Simulation summary

| crystal | symmetry | functional | result |
|---|---|---|---|
| triclinic BeSi₃B₂₁As₃ | P1 | r2SCAN+rVV10 | unit cell volume 280.8 Å³; number of atoms in the cell 28; volume per atom 10.03 Å³ |
| tetragonal indium aluminum nitride In₂AlN₃ | I4̄m2 | PET-MAD-S 1.6 (machine-learned potential) | unit cell volume (12 atoms) 163.9 Å³; volume per atom 13.66 Å³ |
| monoclinic SrScGaGeO₆ | P2₁/c | DFT (r2SCAN) | unit cell volume (40 atoms) 520.8 Å³; volume per atom 13.02 Å³ |
| NiAlS2 | I-42d | DFT-PBEsol | unit cell volume (Z = 4) 276.9 Å³ |
| CdI2-type MgI₂ | P3̄m1 | r2SCAN+rVV10 | unit cell volume 103.0 Å³; number of atoms in the cell 3; volume per atom 34.34 Å³ |
| rock-salt TlCl | Fm3̄m | GAM | unit cell volume 289.2 Å³; number of formula units Z 4 |
| hexagonal plutonium magnesium boride PuMg₇B₁₆ | P6/mmm | DFT (r2SCAN) | unit cell volume 238.8 Å³; number of atoms in the cell 24; volume per atom 9.950 Å³ |
| B20 RuGe | - | BEEF-vdW | unit cell volume 117.7 Å³; number of atoms in the cell 8 |